{"compound": "Li2EuSiSe4", "space_group": "I-42m", "method": "r²SCAN", "unit-cell volume [Å³]": 372.0, "number of formula units Z": 2}
{"compound": "Sr7Tc8O24", "space_group": "P-4m2", "method": "r²SCAN", "volume of the unit cell (39 atoms) [Å³]": 485.9}
{"compound": "Ag3ZrBr8", "space_group": "R-3m", "method": "r2SCAN+rVV10", "unit cell volume (hexagonal axes) [Å³]": 1022, "number of atoms in the cell": 36}
{"compound": "CuGaSTe", "space_group": "Pmm2", "method": "GGA-PBEsol", "unit cell volume (4 atoms) [Å³]": 89.84, "volume per atom [Å³]": 22.46}
{"compound": "Sr2HfO4", "space_group": "Pbam", "method": "PET-OMat-S (machine-learned potential)", "cell volume V (Z = 2) [Å³]": 212.0}
{"compound": "ordered Mg0.75Zn0.25Ge2", "space_group": "R-3m", "method": "HISS", "conventional cell volume (hexagonal axes) [Å³]": 738.3, "number of atoms in the cell": 36}
{"compound": "Na4SrSe2F2", "space_group": "P4/mmm", "method": "PET-MAD-S 1.6+D3(BJ) (machine-learned potential)", "unit cell volume [Å³]": 234.9, "number of formula units Z": 1}
{"compound": "W3TaSi5", "space_group": "Cm", "method": "SevenNet-l3i5 (machine-learned potential)", "unit-cell volume (18 atoms) [Å³]": 264.7}
{"compound": "Cs2Au", "space_group": "R-3m", "method": "r2SCAN+rVV10", "unit cell volume (hexagonal axes, 9 atoms) [Å³]": 580.9}
{"compound": "SnPt2S6", "space_group": "C2/m", "method": "r2SCAN+D3(BJ)", "unit cell volume (18 atoms) [Å³]": 369.5}
{"compound": "TiGeO4", "space_group": "I-4m2", "method": "MACE-MPA-0 (machine-learned potential)", "conventional cell volume (Z = 2) [Å³]": 136.9}
{"compound": "In4SnTe4", "space_group": "Pa-3", "method": "HSE06", "unit cell volume (72 atoms) [Å³]": 2528}
{"compound": "Ca2IrB", "space_group": "R3m", "method": "rSCAN", "cell volume V (hexagonal axes) [Å³]": 271.0, "number of formula units Z": 3}
{"compound": "LaSiBi2", "space_group": "P4/mmm", "method": "HSE06", "unit-cell volume (Z = 1) [Å³]": 109.5, "volume per atom [Å³]": 27.36}
{"compound": "Mn3Ir", "space_group": "P6_3/mmc", "method": "GGA-PBE", "cell volume V [Å³]": 93.42, "number of formula units Z": 2}
{"compound": "Zr2InSn", "space_group": "P4/mmm", "method": "BLYP", "cell volume [Å³]": 93.63, "number of formula units Z": 1}
{"compound": "Si3C", "space_group": "P-4m2", "method": "GFN1-xTB (tight binding)", "unit cell volume (4 atoms) [Å³]": 64.14, "volume per atom [Å³]": 16.04}
{"compound": "Ti3Ag5Au2C2", "space_group": "P-3m1", "method": "r²SCAN", "unit cell volume [Å³]": 183.0, "number of formula units Z": 1, "volume per atom [Å³]": 15.25}
{"compound": "ordered Sr0.5Ca0.5Se0.5S0.5", "space_group": "P4mm", "method": "vdW-DF-cx", "unit cell volume [Å³]": 210.6, "number of atoms in the cell": 8, "volume per atom [Å³]": 26.33}
{"compound": "vacancy-ordered double perovskite K2PtBr6", "space_group": "Fm-3m", "method": "PET-MAD-S 1.6 (machine-learned potential)", "cell volume [Å³]": 1118, "number of atoms in the cell": 36}
{"compound": "Pb4SnS3Se2", "space_group": "I4/mmm", "method": "r²SCAN", "volume of the unit cell (Z = 2) [Å³]": 549.1, "volume per atom [Å³]": 27.46}
{"compound": "InAsSe", "space_group": "Pnma", "method": "optB86b-vdW", "unit cell volume (Z = 4) [Å³]": 320.2}
{"compound": "CsCu3S2", "space_group": "P-3m1", "method": "r²SCAN", "cell volume (6 atoms) [Å³]": 163.8}
{"compound": "NbPt4", "space_group": "I4/m", "method": "r²SCAN", "volume of the conventional unit cell (10 atoms) [Å³]": 156.1}
{"compound": "NbVWS8", "space_group": "Cm", "method": "GGA-PBEsol", "volume of the conventional unit cell (22 atoms) [Å³]": 588.2, "volume per atom [Å³]": 26.74}
{"compound": "beta-Si3N4", "space_group": "P63/m", "method": "LDA", "cell volume (14 atoms) [Å³]": 143.3, "volume per atom [Å³]": 10.24}
{"compound": "Sc2Zn2Ge3", "space_group": "C2/m", "method": "r²SCAN", "volume of the conventional unit cell (28 atoms) [Å³]": 516.6}
{"compound": "zinc-blende ScN", "space_group": "F-43m", "method": "GGA-PBEsol", "conventional cell volume [Å³]": 113.8, "number of formula units Z": 4}
{"compound": "Ag2ZnSnTe2S2", "space_group": "Fmm2", "method": "r2SCAN+rVV10", "cell volume V [Å³]": 857.0, "number of atoms in the cell": 32, "volume per atom [Å³]": 26.78}
{"compound": "VCrSi4", "space_group": "P6422", "method": "r²SCAN", "volume of the unit cell [Å³]": 217.8, "number of formula units Z": 3}
{"compound": "ThPa2Hf2P5", "space_group": "R3m", "method": "r²SCAN", "volume of the unit cell (hexagonal axes, Z = 3) [Å³]": 625.2}
{"compound": "Rb3AgNa2Li2Te4", "space_group": "Fmm2", "method": "GGA-PBEsol", "volume of the conventional unit cell (Z = 4) [Å³]": 1548}